Computed values

| compound | space group | functional | EFG Vzz (N) [×10²¹ V/m²] | EFG asymmetry parameter η at the N site | N NQCC (absolute value) [MHz] | highest NQR transition frequency for N [MHz] |
|---|---|---|---|---|---|---|
| FrAl(NH2)4 | P4/n, No. 85 | r²SCAN+rVV10 | -7.01 | 0.74 | 3.46 | 3.24 |